At the MACE-MPA-0 (machine-learned potential) level, Co2PdSn4 (R-3m) (+1.5% biaxial strain in the (0001) plane) shows a frequency of the lowest Γ-point optical mode (negative values denote imaginary frequencies) of 76.55 cm⁻¹.

According to DFT-LDA, PbSnSe2 (P4/mmm) (+0.8% biaxial strain in the (001) plane) has a frequency of the lowest Γ-point optical mode (negative values denote imaginary frequencies) of -35.44 cm⁻¹.

According to HSE06 hybrid DFT, Cd1 O4 Rb2 Zr1 (I4̄) has a frequency of the lowest Γ-point optical mode (negative values denote imaginary frequencies) of 56.89 cm⁻¹.

At the MACE-MPA-0+D3(BJ) (machine-learned potential) level, Al2 B2 In1 N5 (Imm2) shows a frequency of the lowest Γ-point optical mode (negative values denote imaginary frequencies) of 120.2 cm⁻¹.

At the MACE-MPA-0 (machine-learned potential) level, Ag6 Si1 (C2/m) shows a frequency of the lowest Γ-point optical mode (negative values denote imaginary frequencies) of 69.91 cm⁻¹.

According to MACE-MPA-0 (machine-learned potential), LiAlPb2O6 (R3) has a frequency of the lowest Γ-point optical mode (negative values denote imaginary frequencies) of 105.5 cm⁻¹.

At the GGA-PBEsol level, Cu1 Ni1 Ru1 (P3m1) shows a frequency of the lowest Γ-point optical mode (negative values denote imaginary frequencies) of 115.0 cm⁻¹.

At the GGA-PBEsol level, TaNi6In (P-6m2) shows a frequency of the lowest Γ-point optical mode (negative values denote imaginary frequencies) of 93.61 cm⁻¹, a basal-plane ρe-ph at 300 K of 47.98 μΩ-cm, a c-axis ρe-ph at 300 K of 21.61 μΩ-cm, a λ of 0.182 and an electronic mean free path ℓ at 300 K of 10.88 nm.

According to PET-MAD-S 1.6 (machine-learned potential), F6 Ge1 Li1 Rb1 (P312) has a frequency of the lowest Γ-point optical mode (negative values denote imaginary frequencies) of 67.64 cm⁻¹.

At the r2SCAN+D3(BJ) level, Ga3 S2 Se1 Te3 Tl3 (P1) (at 2 GPa) shows a frequency of the lowest Γ-point optical mode (negative values denote imaginary frequencies) of 33.71 cm⁻¹.

According to MACE-MPA-0 (machine-learned potential), Pb2 S2 Se1 Zn1 (C2/c) has a frequency of the lowest Γ-point optical mode (negative values denote imaginary frequencies) of -124.5 cm⁻¹.

At the DFT-LDA level, In2SiS (R-3m) shows a frequency of the lowest Γ-point optical mode (negative values denote imaginary frequencies) of 91.22 cm⁻¹.